Calculated properties

[r²SCAN+rVV10] MgNiFeSnSe4 [P21/m, #11]: density = 5.38 g/cm³, energy relative to the most stable decomposition products = 64 meV per atom, cohesive energy per atom = 3.85 eV atom⁻¹, density of states at the Fermi energy = 0.29 per eV per atom